Computed values

formula & symmetry & case & functional & result \\
\hline
Al2Ba3Si2(011) & #71 & terminated by Ba over Si and, on the other side, terminated by Ba over Ba and Si & r²SCAN & surface energy γ̄ (mean of top and bottom surfaces) 0.79 J m⁻²; average isotropic surface stress (positive = tensile) 0.8 N/m \\
SrPtIn4 & Cmcm & (010) surface, ending in In over Sr and, on the other side, ending in 2 In over In & r²SCAN & surface energy γ̄ (mean of top and bottom surfaces) 0.80 J m⁻²; average isotropic surface stress (positive = tensile) 0.2 N/m \\
Ti3Te & I-4 & (101) surface, ending in Ti over Ti and Ti and, on the other side, ending in Te over Te and Ti & r²SCAN & surface energy γ̄ (mean of top and bottom surfaces) 1.21 J m⁻²; average isotropic surface stress (positive = tensile) 1.6 N/m \\
CoFe3B4(100) & #6 & terminated by FeB over FeB and FeB and, on the other side, terminated by CoB over FeB & r²SCAN & surface energy γ̄ (mean of top and bottom surfaces) 2.59 J m⁻²; average isotropic surface stress (positive = tensile) 2.4 N/m \\
Co4Mn3Si(101) & #139 & terminated by Co over Si and, on the other side, terminated by Mn over Co, Mn, Co and Mn & r²SCAN & surface energy γ̄ (mean of top and bottom surfaces) 2.68 J m⁻²; average isotropic surface stress (positive = tensile) 0.1 N/m \\
Al3YCl12(10-12) & #151 & terminated by Cl over 2 Cl and, on the other side, terminated by Cl over Cl and 2 Cl & r²SCAN+rVV10 & surface energy γ̄ (mean of top and bottom surfaces) 0.20 J m⁻²; ESS − EV (filled surface states) 1.03 eV; offset of the empty surface band minimum below the bulk CBM 0.60 eV; average isotropic surface stress (positive = tensile) 0.0 N/m \\
Bi2Ba5O10(001) & #9 & terminated by a half layer of O over Ba and 2 O and, on the other side, terminated by a half layer of O over Ba and O & r²SCAN & surface energy γ̄ (mean of top and bottom surfaces) 0.56 J m⁻²; average isotropic surface stress (positive = tensile) 0.6 N/m \\
CsCl-type CoTi(100) & - & terminated by Ti over Co and, on the other side, terminated by Co over Ti & r²SCAN & surface energy γ̄ (mean of top and bottom surfaces) 2.71 J m⁻²; average isotropic surface stress (positive = tensile) 2.1 N/m \\
FeNb4Ta5(001) & #123 & terminated by Ta over Nb, Ta, Nb and Ta and, on the other side, terminated by Nb over Ta, Nb and Ta & r²SCAN & surface energy γ̄ (mean of top and bottom surfaces) 2.62 J m⁻²; average isotropic surface stress (positive = tensile) 1.6 N/m \\
Sn3In3Y10(10-10) & #189 & terminated by 2 Y over 2 Y and InSn and, on the other side, terminated by Y2InSn over 2 Y & r²SCAN & surface energy γ̄ (mean of top and bottom surfaces) 1.13 J m⁻²; average isotropic surface stress (positive = tensile) 0.7 N/m \\
Al2Ho3(001) & #136 & terminated by 2 Ho over Al and, on the other side, terminated by Al over Ho & r²SCAN & surface energy γ̄ (mean of top and bottom surfaces) 1.24 J m⁻²; average isotropic surface stress (positive = tensile) 1.0 N/m \\
Ga4Mo(110) & #229 & terminated by 2 Ga over MoGa2 and, on the other side, terminated by MoGa2 over 2 Ga & r²SCAN & surface energy γ̄ (mean of top and bottom surfaces) 1.50 J m⁻²; average isotropic surface stress (positive = tensile) -0.1 N/m \\
GaNi3Mg2(10-11) & #166 & terminated by a half layer of Mg over Ni and, on the other side, terminated by a half layer of Mg over Ni2Ga & r²SCAN & surface energy γ̄ (mean of top and bottom surfaces) 1.71 J m⁻²; average isotropic surface stress (positive = tensile) 0.9 N/m \\
Al2Co3Mn(10-11) & #164 & terminated by a half layer of Co over 3 Al and, on the other side, terminated by a half layer of Co over Mn2Al & r²SCAN & surface energy γ̄ (mean of top and bottom surfaces) 2.68 J m⁻²; average isotropic surface stress (positive = tensile) 1.0 N/m \\
AlTa4C3 MAX phase(10-11) & - & terminated by C (out of TaC) over C, C, Ta, Ta (out of TaC) and Ta and, on the other side, terminated by C (out of TaC) over C, Ta, Ta (out of TaC) and Ta & r²SCAN & surface energy γ̄ (mean of top and bottom surfaces) 3.04 J m⁻²; average isotropic surface stress (positive = tensile) 1.7 N/m \\
AlPd3La2Si4(100) & #115 & terminated by LaPd2Si2 over LaPdAlSi2 and, on the other side, terminated by LaPdAlSi2 over LaPd2Si2 & r²SCAN & surface energy γ̄ (mean of top and bottom surfaces) 1.28 J m⁻²; average isotropic surface stress (positive = tensile) 2.4 N/m \\